| Formula | Space group | Functional | Result |
|---|---|---|---|
| C3CrMoY2 | Cm | r²SCAN | states at the Fermi level per eV per atom of its element (Y 4d) 0.36; states at the Fermi level per eV per atom of its element (Mo 4d) 0.63; states at the Fermi level per eV per atom of its element (Cr 3d) 1.02; states at the Fermi level per eV per atom of its element (C 2p) 0.11 |
| Sc8NiSn2 | C2/m | r²SCAN | states at the Fermi level per eV per atom of its element (Sc 3d) 0.95; states at the Fermi level per eV per atom of its element (Ni 3d) 0.43; states at the Fermi level per eV per atom of its element (Sn 5s) 0.009; states at the Fermi level per eV per atom of its element (Sn 5p) 0.12 |
| Ca2IrPt3Si4 | P-4m2 | r²SCAN | states at the Fermi level per eV per atom of its element (Ca 3d) 0.29; states at the Fermi level per eV per atom of its element (Ir 5d) 0.29; states at the Fermi level per eV per atom of its element (Pt 5d) 0.16; states at the Fermi level per eV per atom of its element (Si 3p) 0.29 |
| Cu2InZr | P63/mmc | r²SCAN | states at the Fermi level per eV per atom of its element (Cu 3d) 0.086; states at the Fermi level per eV per atom of its element (Zr 4d) 0.79; states at the Fermi level per eV per atom of its element (In 5s) 0.013; states at the Fermi level per eV per atom of its element (In 5p) 0.32 |